Simulation summary

Ag6Re2O8TeSe (P2_1)
functional: r2SCAN
unit-cell volume: 722.2 Å³
number of atoms in the cell: 36
volume per atom: 20.06 Å³

CaMgZn2Si2 (P-6m2)
functional: r2SCAN
unit-cell volume: 111.5 Å³
number of formula units Z: 1

Rh2NbIn (Fm-3m)
functional: r2SCAN
unit-cell volume: 260.2 Å³
number of atoms in the cell: 16
volume per atom: 16.26 Å³

C14H4Cl6N4 (P-1)
functional: HSE06+D3(BJ)
unit-cell volume: 386.5 Å³
number of formula units Z: 1

WSnSe4 (Imma)
functional: optB88-vdW
unit-cell volume (24 atoms): 652.5 Å³

SrNiCu2 (R-3m)
functional: r2SCAN
unit-cell volume (hexagonal axes, Z = 3): 228.4 Å³

α-sodium trioxovanadate(V) (C2/c)
functional: r2SCAN+rVV10
unit-cell volume (Z = 8): 537.2 Å³

K2Pd5AlAs2 (I4/mmm)
functional: r2SCAN
unit-cell volume (Z = 2): 399.2 Å³

θ-Al2Cu (I4/mcm)
functional: HISS
unit-cell volume (12 atoms): 175.4 Å³

In2Sc3N5 (C2/m)
functional: PET-MAD-S 1.6 (machine-learned potential)
unit-cell volume: 236.3 Å³
number of formula units Z: 2

BiScS2 (R-3m)
functional: r2SCAN+rVV10
unit-cell volume (hexagonal axes): 292.4 Å³
number of formula units Z: 3

Cd5Se2Te3 (I-4m2)
functional: AM05+U
unit-cell volume: 642.7 Å³
number of formula units Z: 2

K2PtAs2 (Cmcm)
functional: r2SCAN
unit-cell volume: 563.5 Å³
number of atoms in the cell: 20

Co2NiGe2 (R3m)
functional: MACE-MPA-0 (machine-learned potential)
unit-cell volume (hexagonal axes): 179.8 Å³
number of formula units Z: 3

CoPt2Si6 (Immm)
functional: PW91
unit-cell volume: 273.0 Å³
number of formula units Z: 2

Pb4Sn3Se2Te5 (R3m)
functional: PBEsol
unit-cell volume (hexagonal axes): 1299 Å³
number of atoms in the cell: 42